Calculated properties

NdMn6Ge6 [P6/mmm]
functional: r2SCAN meta-GGA
maximum ρλ over the transport axes: 78.3 ×10⁻¹⁶ Ω m²

MgIn3Sn4 [P4/mmm]
functional: r2SCAN meta-GGA
maximum ρλ over the transport axes: 13.4 ×10⁻¹⁶ Ω m²

Cs2TlCu2Cl6 [C2/m]
functional: r²SCAN+U+rVV10
maximum ρλ over the transport axes: 304 ×10⁻¹⁶ Ω m²

La3Ru2Ga9 [Immm]
functional: r2SCAN meta-GGA
maximum ρλ over the transport axes: 62.4 ×10⁻¹⁶ Ω m²

V6Ru5Pt [Cmmm]
functional: r2SCAN meta-GGA
maximum ρλ over the transport axes: 12.3 ×10⁻¹⁶ Ω m²
spin polarization of the current: 21 %

La8Ir3Te4S [R-3m]
functional: r²SCAN+rVV10
maximum ρλ over the transport axes: 34.9 ×10⁻¹⁶ Ω m²

LaIr2P [Cmcm]
functional: r2SCAN meta-GGA
maximum ρλ over the transport axes: 41.6 ×10⁻¹⁶ Ω m²

U2PtAl3 [P6_3/mmc]
functional: r2SCAN meta-GGA
maximum ρλ over the transport axes: 29.4 ×10⁻¹⁶ Ω m²
spin polarization of the current: -38 %

LaRhCuGa2 [P4/nmm]
functional: r2SCAN meta-GGA
maximum ρλ over the transport axes: 20.1 ×10⁻¹⁶ Ω m²

Y2Ir2Al [C2/c]
functional: r2SCAN meta-GGA
maximum ρλ over the transport axes: 44.2 ×10⁻¹⁶ Ω m²

Hf3NiAl3Si2 [P-62m]
functional: r2SCAN meta-GGA
maximum ρλ over the transport axes: 35.8 ×10⁻¹⁶ Ω m²

TaNi4Ga [C2/m]
functional: r2SCAN meta-GGA
maximum ρλ over the transport axes: 22.4 ×10⁻¹⁶ Ω m²

FeSn [Pmma]
functional: r2SCAN meta-GGA
maximum ρλ over the transport axes: 17.5 ×10⁻¹⁶ Ω m²
spin polarization of the current: 57 %

CaB2C [P4_2/mbc]
functional: r2SCAN meta-GGA
maximum ρλ over the transport axes: 78.5 ×10⁻¹⁶ Ω m²

Sc3Cu7Zn2 [R-3m]
functional: r2SCAN meta-GGA
maximum ρλ over the transport axes: 12.9 ×10⁻¹⁶ Ω m²

Gd5C6Cl3 [C2/m]
functional: r2SCAN meta-GGA
maximum ρλ over the transport axes: 85.7 ×10⁻¹⁶ Ω m²
spin polarization of the current: -4 %